Computed values

CdI2-type CoO2 by r²SCAN+U+rVV10 => max. phonon frequency 722 cm-1, ωLO,max at Γ 722 cm-1, centroid of the phonon DOS 456 cm-1, Debye temp. (from avg. phonon frequency) 874 K, width of the largest phonon bandgap 0 cm-1, ZPE 84.8 meV atom⁻¹